Simulation summary

Within r²SCAN, Sr2CuUS5 in Cmc21 is found to have a maximum integrated spin magnetization within an atomic sphere of 1.24 μB and a total energy of the lowest non-AM ordering minus that of the lowest AM ordering of -2.2 meV per magnetic atom. Rb2K2OAt2 in I4/mmm was studied in r2SCAN+rVV10, where its magnitude of CQ(K) equals 11.1 MHz, its highest K NQR frequency equals 5.57 MHz, its oxygen electric field gradient (Vzz) equals -0.87 ×10²¹ V/m², its η of the EFG at O equals 0.00, its magnitude of CQ(O) equals 0.539 MHz and its highest O NQR frequency equals 0.162 MHz. Within MACE-MPA-0 (machine-learned potential), Ni8N in Fm-3m is found to have a formation energy from the elements of 0.04 eV/atom. Within r2SCAN+rVV10 with HSE06 band edges, LaRhO3 (110) grown on YTaO4 (001) is found to have a VBO (LaRhO3 − YTaO4) of 2.41 eV and a CBO (LaRhO3 − YTaO4) of -1.08 eV. BaSe2Te in Cc was studied in PBEsol (remark: without LO-TO splitting), where its highest optical phonon frequency at Γ equals 202 1/cm. Within HSE06 + SOC, free holes in diamond-cubic germanium in Fd-3m is found to have a 300 K Seebeck coefficient when doped to 1e+18 carriers per cubic centimeter of 390 μV/K, a 300 K Seebeck coefficient when doped to 1e+19 carriers per cubic centimeter of 211 μV/K and a 300 K Seebeck coefficient when doped to 1e+20 carriers per cubic centimeter of 82 μV/K. Within PBEsol, the (110) face of ZrIrCoZn in F-43m (6.5-Å-thick slab) is found to have a surface energy of 2.13 J m⁻². Sc4NSe2S in P2/m was studied in r²SCAN, where its absorption cross section per unit volume of a small sphere in water from 400 to 700 nm equals 22 μm²/μm³ and its absorption cross section per unit volume of a small sphere in water from 700 to 1350 nm equals 10 μm²/μm³. Within r²SCAN, DyPt2Si in Pnma is found to have a 5d orbital population per Dy atom (occupied states) of 2.2, a band center ε_5d − EF of occupied Dy states of -3.35 eV, a 5d orbital population per Pt atom (occupied states) of 9.0, a band center ε_5d − EF of occupied Pt states of -3.95 eV, a 3p orbital population per Si atom (occupied states) of 2.9 and a band center ε_3p − EF of occupied Si states of -4.46 eV. Within r²SCAN, Ca5P4 in Cmce is found to have a computed direct band gap of 1.29 eV. Within LDA, Fe2Pd5Pt in I4/mmm is found to have a density of states within about 0.4 eV of the Fermi energy of 1.093 states/eV per atom, a spin polarization near the Fermi level of -48.10 %, a Voigt–Reuss–Hill shear modulus of 88.59 GPa, a polycrystalline Young's modulus (Hill) of 235.6 GPa, a largest on-site spin moment of 3.199 μB and an E_MCA (positive: easy axis, negative: easy plane) of 0.052 meV/atom. Cs2CuNbTe4 in Fddd was studied in r2SCAN+rVV10, where its Bader volume averaged over Cs sites equals 40.2 Å^3, its Bader volume averaged over Cu sites equals 16.5 Å^3, its Bader volume averaged over Nb sites equals 17.8 Å^3 and its Bader volume averaged over Te sites equals 48.7 Å^3. Within r²SCAN, BaAlGe in P63/mmc is found to have a 5p orbital population per Ba atom (occupied states) of 6.0, a band center ε_5p − EF of occupied Ba states of -13.84 eV, a 3p orbital population per Al atom (occupied states) of 2.5, a band center ε_3p − EF of occupied Al states of -3.09 eV, a 4s orbital population per Ge atom (occupied states) of 1.3 and a band center ε_4s − EF of occupied Ge states of -9.07 eV. Within r2SCAN+rVV10 shifted to the HSE06 gap, Ba4P2O in I4mm is found to have a zero-frequency electronic refractive index of 2.68, a clamped-ion dielectric permittivity ε(∞) of 7.21, a refractive index at a wavelength of 589 nm of 3.07, a long-wavelength refractive-index anisotropy of 0.030, a birefringence at 589 nm of 0.174 and a direct optical absorption onset E_onset at 1 μm⁻¹ of 1.30 eV. Na2Mn2VSe6 in C2/m was studied in r²SCAN, where its spontaneous magnetization equals 0.42 T and its P(EF) equals 100 %. Within r²SCAN, SrCaGa2Sn2 in P63/mmc is found to have a density of states at the Fermi level of 0.24 per eV per atom.